Calculated properties

crystal  symmetry  system  functional  remark  result
Tb3GaO6  Cmc21  -  DFT (r2SCAN)  -  rms displacement along one axis at 0 K (Tb) 0.030 Å; rms displacement along one axis at 0 K (Ga) 0.036 Å; rms displacement along one axis at 0 K (O) 0.054 Å
Sc4CB  P2/m  on the lattice of Sc4CN  hybrid DFT (HSE06)  -  calculated band gap 0.0 eV
Cs3Sb2Br3Cl6  P-3m1  -  r2SCAN+rVV10  -  electron effective mass 0.83 m_e
Y2Au4GaAl3  P-4m2  -  DFT (r2SCAN)  -  permittivity at 633 nm (ε1) -3.9; permittivity at 633 nm (ε2) 12
YGaAl  P-6m2  spin-orbit: if heavy  DFT (r2SCAN)  -  phonon-limited resistivity at 300 K along the best direction in r2SCAN, with any correction for spin-orbit coupling 18.15 μΩ cm; ratio of the highest to the lowest resistivity by direction in r2SCAN, with any correction for spin-orbit coupling 1.88; phonon-limited resistivity at 77 K by Ziman's formula 3.62 μΩ cm; rise of the phonon-limited resistivity with temperature at 300 K in r2SCAN, with any correction for spin-orbit coupling 0.360 % per K; Drude lifetime of the electrons at 300 K in r2SCAN, with any correction for spin-orbit coupling 10.4 fs; plasma energy in r2SCAN, with any correction for spin-orbit coupling 4.68 eV
MgGeSb2  I-42d  -  r2SCAN+rVV10  -  electron mass (in the ab plane) 0.26 m_e; electron mass (along c) 0.25 m_e
CaZn2As2  P-3m1  V_Ca, at the chemical potential limit most favorable to the defect  r2SCAN with HSE06 band edges  -  formation energy with Fermi level in mid gap -0.21 eV
BaPdGa  Pbcm  -  DFT (r2SCAN)  -  width of hyperbolic range 0.00 eV; mean interband ε2 from 800 to 2500 nm 29
RbTl2Br3  Immm  -  r2SCAN+rVV10  -  mean Bader basin volume (Rb) 28.7 Å³; mean Bader basin volume (Tl) 33.7 Å³; mean Bader basin volume (Br) 42.2 Å³
ZnSiSb2  I-42d  -  PET-OMat-S (machine-learned potential)  -  shear modulus (Hill average) 30.97 GPa; Young's modulus (Hill average) 76.89 GPa; elastic constant C11 78.08 GPa; elastic constant C12 34.56 GPa; elastic constant C13 35.61 GPa; elastic constant C33 78.51 GPa
Pd5B2(100) surface  C2/c  top layer Pd, then B  DFT (r2SCAN)  -  tensile surface stress averaged over directions 2.2 N/m
WIr3 on Ga2AsP(001)  -  -  DFT (r2SCAN)  -  interface energy 1.39 J/m²
Cd2Sn2AsP3  C2  -  the Wannier-Mott model (on r2SCAN's masses and permittivity)  by the Wannier-Mott model  calculated binding energy of the exciton that the optical gap counts 0.00 eV
LaIr3Ge2  P6/mmm  -  DFT (r2SCAN)  -  shear modulus 102 GPa; Young's modulus 261 GPa
amorphous SiCN:H (64 at.% Si, 20 at.% C, 8 at.% N and 8 at.% H, density 2.580 g/cm³)  -  -  r2SCAN+rVV10  a learned potential made the glass; this method failed its lab check; its conductivities tend to be low  Allen-Feldman thermal conductivity at 300 K 0.832 W/(m K); thermal diffusivity at 300 K 0.430 mm²/s
La2N3  P-3m1  -  DFT-LDA  -  volume 16 Å³/atom
CsRb3Hg2Sn2  Pm  -  DFT (r2SCAN)  -  energy above hull 2 meV/atom; cohesive energy 1.62 eV/atom; density 4.95 g/cm³; formation energy with spin-orbit coupling -0.347 eV/atom
Y8Si3Te4Se  R-3m  -  r2SCAN+rVV10  -  interband ε2 (3 eV) 7.4; interband ε2 (5 eV) 9.7
EuH2SiO4  I-42d  -  DFT (r2SCAN)  -  magnetisation 0.96 T
Ba5SnTe6  C2/m  Te_Sn  hybrid DFT (HSE06)  further charges may be stable  transition level above valence band (+2/0) 0.84 eV; transition level below conduction band (+2/0) 1.46 eV; transition level above valence band (0/-2) 1.03 eV; transition level below conduction band (0/-2) 1.27 eV
Cs3InU3S8  R-3m  -  r2SCAN+rVV10  -  formation energy -1.6 eV/atom
LaYCu2O2Se2  P4mm  -  DFT (r2SCAN)  -  isochoric specific heat at 298 K 0.332 J/(g K)
GeTe2  P-3m1  -  vdW-DF3-opt2  -  barrier to sliding 9.92 meV/Å²; barrier to sliding, at the harder gap if there are two 9.92 meV/Å²
Hf3TaSb  C2/m  -  DFT (r2SCAN)  -  mean Bader basin volume (Hf) 18.3 Å³; mean Bader basin volume (Ta) 22.6 Å³; mean Bader basin volume (Sb) 27.1 Å³